DFT results

Formula, Space group, Theory, Remark, Total spin moment [μB per formula unit]
MnCu2Zn6, C2/m, HSE, not the ground state, 4.11
FeRh6Ga5, Cmmm, r²SCAN, -, 0.00
Bi2Mn2O3Se2, I4/mmm, r²SCAN, -, 0.00
Na14Ho13F53, P1, r2SCAN0, 4f moments left out, 0.00
Co4PtNi2, R3m, DFT-LDA, another spin order may be lower, 8.16
Sr3PbGa2Ta2O12, R-3, r²SCAN, -, 0.00
KVO3·H2O, Pnma, r²SCAN, -, 0.00
KNa3Be2I8, Pmc2_1, r2SCAN+rVV10, -, 0.00
LuIr3, R-3m, GGA-PBE, -, 0.00
La11LuIn20O48, F222, HSE, -, 0.00
mangangordonite (MnAl2(PO4)2(OH)2·8H2O), -, r2SCAN+U, -, 5.00
Y2Mg3PdSb4, P-3m1, r2SCAN+rVV10, -, 0.00